First-principles data

Formula  Space group  Case  Theory  Remark  Result
monoclinic K$_3$Ag(SCN)$_4$  P2$_1$/c  -  r²SCAN  -  electron density of states mass 1.3 m_e; effective density of conduction states at 300 K 3.6e+19 per cm³; distance to the next conduction band 0.01 eV; hole mass 19 m_e; hole density of states mass 10 m_e; effective density of valence states at 300 K 8.3e+20 per cm³
tetragonal Mg$_4$Pt$_5$Zn  P4/mmm  -  r²SCAN  -  nearest neighbours (Pt–Zn) 2.64 Å; nearest neighbours (Mg–Pt) 2.73 Å
SrMg2O3  Immm  (010) surface, ending in SrMg2O3 over SrMg2O3  r²SCAN  -  outer atoms move out from slab middle (Mg) -0.03 Å; outer atoms move out from slab middle (Sr) -0.11 Å
monoclinic Mg$_2$Cd$_2$S$_2$TeSe  Pm  -  PET-OMat-S (machine-learned potential)  -  volume 28.0 Å³ per atom
rhombohedral Mg$_2$Ni$_3$Ge$_2$  R3m  -  r²SCAN  -  electrons per atom (filled shells, Ni 3d) 9.0; band centre from the Fermi level (filled shells, Ni 3d) -2.15 eV; electrons per atom (filled shells, Ge 4s) 1.6; band centre from the Fermi level (filled shells, Ge 4s) -9.43 eV; electrons per atom (filled shells, Ge 4p) 3.6; band centre from the Fermi level (filled shells, Ge 4p) -3.86 eV
hexagonal RbMg(CO$_3$)F  P$\bar{6}$2m  -  r²SCAN  -  powder d 0.53 pm/V; largest d with pump and harmonic polarised alike 0.77 pm/V; Miller ratio 0.222 pm/V
hexagonal Hf$_3$Fe$_2$In$_3$  P$\bar{6}$2m  -  r²SCAN  -  field gradient Vzz (In) -9.71 ×10²¹ V/m²; field gradient's asymmetry (In) 0.64; quadrupole coupling size (In) 181 MHz; highest NQR line (In) 29.2 MHz
Ti2Nb4Ge5  Ibam  -  r²SCAN  -  computed band gap 0.00 eV
CuBeGaSe3  Cc  -  r2SCAN+rVV10  -  energy of formation -0.66 eV per atom
hexagonal TlV$_3$O$_6$(SeO$_3$)$_2$  P6$_3$  -  r²SCAN  -  elastic constant (C11) 98.0 GPa; elastic constant (C12) 45.8 GPa; elastic constant (C13) 12.1 GPa; elastic constant (C33) 33.5 GPa; elastic constant (C44) 16.4 GPa
tetragonal HfTa$_2$WO$_{10}$  P4  at the lattice parameters of HfV$_2$WO$_{10}$  GGA-PBEsol  without LO-TO splitting  top optical phonon 1000 cm⁻¹
tetragonal YScMg$_6$  P4/mmm  -  r²SCAN  -  states at the Fermi level 0.82 per eV per atom
monoclinic AgAuSe$_2$  P2$_1$/c  -  r²SCAN  -  unscreened plasma energy of free electrons 2.10 eV; least unscreened plasma energy over polarisations 1.22 eV; lowest plasmon 12.43 eV; sunlight absorbed by an opaque piece 54 %; daylight through a 10 nm film 36 %; width of hyperbolic range 0.28 eV
monoclinic Tl$_2$PaI$_2$Br$_4$  C2/m  -  r2SCAN+rVV10  -  magnetisation 0.035 T
monoclinic Rb$_2$NpO$_2$F$_4$  C2/m  -  r2SCAN+U  -  volume 17.9 Å³ per atom
Ba2FeO2F2  I4/mmm  on the lattice of Sr2FeO2F2  GGA-PBEsol  -  lowest optical phonon at the zone centre (negative if imaginary) 105.5 cm⁻¹
δ′-strontium metasilicate  -  silicon vacancy, at (0.16, 0.09, 0.41) on a 4e lattice site  r2SCAN with HSE06 band edges  -  transition level above valence band (+2/+1) 0.35 eV; transition level below conduction band (+2/+1) 6.16 eV; transition level above valence band (+1/0) 1.23 eV; transition level below conduction band (+1/0) 5.28 eV; transition level above valence band (0/-1) 2.12 eV; transition level below conduction band (0/-1) 4.39 eV
tetragonal FeOsO$_4$  I4$_1$md  -  r2SCAN+U shifted to the HSE06 gap  -  refractive index at long wavelengths 2.97; electronic permittivity 8.80; refractive index at 589 nm 3.71; birefringence at long wavelengths 0.109; birefringence at 589 nm 0.357; onset of direct absorption at 1 per μm 1.56 eV
cubic Sr$_4$Bi$_6$O$_{19}$  I23  -  r²SCAN  -  nearest neighbours (Bi–O) 2.08 Å; nearest neighbours (Sr–O) 2.41 Å
rhombohedral CaPt(BO$_3$)$_2$  R$\bar{3}$  -  r²SCAN  -  elastic constant (C11) 285 GPa; elastic constant (C12) 110 GPa; elastic constant (C13) 96.0 GPa; elastic constant (C33) 150 GPa; elastic constant (C44) 55.2 GPa; elastic constant (C14) 28.0 GPa
monoclinic Ca$_3$CeTh$_2$As$_6$  C2/m  -  r2SCAN+rVV10  -  electrons per atom (filled shells, Ce 5d) 2.2; electrons per atom (filled shells, Ce 4f) 1.0; band centre from the valence band top (filled shells, Ce 4f) -0.57 eV; electrons per atom (filled shells, Th 6d) 2.5; electrons per atom (filled shells, Th 5f) 0.5; band centre from the valence band top (filled shells, Th 5f) -0.88 eV
BaCu3Al2  Cmcm  -  r²SCAN  -  quadrupole coupling size (Al) 2.76 MHz; highest NQR line (Al) 0.813 MHz
hexagonal La$_3$Rh$_2$AgIn$_3$  P$\bar{6}$2m  -  r²SCAN  -  plasma frequency 3.43 eV; rms Fermi velocity 4.00 ×10⁵ m/s; resistivity times mean free path 18.2 ×10⁻¹⁶ Ω m²; lowest plasma frequency 2.39 eV; highest plasma frequency 4.89 eV; resistivity times mean free path along best axis 9.49 ×10⁻¹⁶ Ω m²
triclinic K$_2$Sn$_4$SeS$_7$  P1  (010) plane strained biaxially by +1%  HSE06  -  longest distance from K to its first shell of neighbours 4.077 Å